First-principles data

## Co3NiSi4 in R3
DFT-PBEsol results
unit cell volume (hexagonal axes, Z = 3): 255.3 Å³
volume per atom: 10.64 Å³

## Al4SbAs2P in P-42m
DFT (LDA) results
unit cell volume: 185.0 Å³
number of formula units Z: 1
volume per atom: 23.12 Å³

## Gd2Au2Sn in P4/mbm, #127
DFT (r2SCAN) results
cell volume V (Z = 2): 240.0 Å³

## Sc2LiAgSe4 in Ima2, #46
MACE-MPA-0+D3(BJ) (machine-learned potential) results
unit cell volume: 660.9 Å³
number of formula units Z: 4

## WMo3Se6Te2 in P3m1, #156
rev-vdW-DF2 results
volume of the unit cell: 259.8 Å³
number of atoms in the cell: 12

## Rb2LiGdCl6 in Fm-3m, #225
r2SCAN+rVV10 results
unit cell volume (Z = 4): 1094 Å³

## KLi2As in Pmmn, #59
PBEsol+D3(BJ) results
volume of the unit cell (Z = 2): 169.0 Å³

## Ga2SSe2 in Cm, #8
PET-OMat-S+D3(BJ) (machine-learned potential) results
cell volume: 234.8 Å³
number of formula units Z: 2
volume per atom: 23.48 Å³

## PdTiO4 in Pmn2_1, #31
r2SCANh results
unit cell volume: 123.6 Å³
number of atoms in the cell: 12

## Ta6InSn in Pm-3
DFT (r2SCAN) results
unit-cell volume (8 atoms): 148.7 Å³
volume per atom: 18.59 Å³

## Ti3W5 in Im-3m, #229
PET-OMAD-S (machine-learned potential) results
cell volume (16 atoms): 248.1 Å³

## GeSiO4 in Cmmm, #65
DFT (r2SCAN) results
cell volume: 102.4 Å³
number of atoms in the cell: 12

## AgGaSe2 (silver gallium diselenide) in P3m1, #156
DFT (r2SCAN) results
unit cell volume (Z = 1): 87.54 Å³

## Sc2Br3 in C2/m
vdW-DF3-opt2 results
cell volume: 547.8 Å³
number of formula units Z: 4

## KPa(AsO4)2 in P-3m1, #164
DFT (r2SCAN) results
unit cell volume (Z = 1): 207.8 Å³

## Y2SiSe in R-3m
PET-OMAD-S (machine-learned potential) results
unit cell volume (hexagonal axes, Z = 3): 286.0 Å³